First-principles data

crystal & symmetry & system & theory & remark & result \\
\hline
Ti3Te & Pm-3n, No. 223 & neutral boron in an interstitial position, simulation box of 32 atoms & r2SCAN+SOC & - & electronic DOS in a window of about ±0.4 eV centered on the Fermi energy 1.128 states/eV per atom \\
CoAu2Cu3Sn6 & P3m1 & - & v2-sregTM & - & electronic DOS in a window of about ±0.4 eV centered on the Fermi energy 0.431 states/eV per atom \\
V4GeSe8 & F-43m & - & LDA & doubtful: the result may owe much to the strain of another method's geometry & electronic DOS in a window of about ±0.4 eV centered on the Fermi energy 0.644 states/eV per atom; DOS spin polarization near EF 31.37 %; largest on-site spin moment 1.881 μB \\
FeHf6Se2 & P31m, No. 157 & neutral hafnium vacancy (14-fold site), simulation box of 27 atoms & PBEsol & - & electronic DOS in a window of about ±0.4 eV centered on the Fermi energy 0.699 states/eV per atom \\
Ni3In & Pm-3m & Al substituting for In, 1 in 8 & r2SCAN & - & electronic DOS in a window of about ±0.4 eV centered on the Fermi energy 0.732 states/eV per atom; DOS spin polarization near EF -50.00 %; M_tot per cell 7.026 μB; largest on-site spin moment 0.376 μB \\
Ir6HfGe6 & P6/mmm, No. 191 & - & HSE06 & - & electronic DOS in a window of about ±0.4 eV centered on the Fermi energy 0.183 states/eV per atom \\
GaRhZr4 & I422, No. 97 & neutral rhodium vacancy, simulation box of 24 atoms & TM & - & electronic DOS in a window of about ±0.4 eV centered on the Fermi energy 1.075 states/eV per atom \\
Pd2AgSe4 & Fd-3m & - & MS2 & - & electronic DOS in a window of about ±0.4 eV centered on the Fermi energy 0.495 states/eV per atom \\
Cr3Si-type PtNb3 & - & - & r2SCAN & doubtful: differences from other cells or methods may come from unequal k-meshes, smearings or other settings & electronic DOS in a window of about ±0.4 eV centered on the Fermi energy 1.070 states/eV per atom \\
In3Y9N2 & P-3m1, No. 164 & - & BEEF-vdW & - & electronic DOS in a window of about ±0.4 eV centered on the Fermi energy 0.717 states/eV per atom \\
CdZnPt8Co2 & I4/mmm, No. 139 & pressure: 5 GPa & r2SCAN & - & electronic DOS in a window of about ±0.4 eV centered on the Fermi energy 0.646 states/eV per atom; DOS spin polarization near EF -31.70 %; largest on-site spin moment 2.230 μB \\
ZnPdCo2Sc4 & R-3m, No. 166 & opposite spins on successive (10-10) layers & vdW-DF2 & - & electronic DOS in a window of about ±0.4 eV centered on the Fermi energy 0.700 states/eV per atom; largest on-site spin moment 0.000 μB \\
Cu3Au-type Ir3Ti & - & - & PBEsol & - & electronic DOS in a window of about ±0.4 eV centered on the Fermi energy 0.718 states/eV per atom; VRH shear modulus G 184.4 GPa; polycrystalline Young's modulus (Hill) 466.0 GPa; C11 480.9 GPa; C12 252.3 GPa; C44 254.1 GPa \\
ScTiNb2Si2 & Ima2 & - & r2SCAN+SOC & - & electronic DOS in a window of about ±0.4 eV centered on the Fermi energy 0.673 states/eV per atom \\
Al3AgSc4 & Pmmm, No. 47 & neutral aluminum antisite on the scandium site (next to 8 Al), simulation box of 32 atoms & LDA & - & electronic DOS in a window of about ±0.4 eV centered on the Fermi energy 0.699 states/eV per atom \\
Cu5Pd & Cmmm, No. 65 & zinc incorporated on the palladium sublattice, with 25% zinc & r2SCAN & - & electronic DOS in a window of about ±0.4 eV centered on the Fermi energy 0.285 states/eV per atom \\